Computed values

Calculations on amorphous Si74H26 at 2.096 g/cm³ with r²SCAN+rVV10 (remark: a learned potential made the glass) yield a pressure P of 2.5 GPa.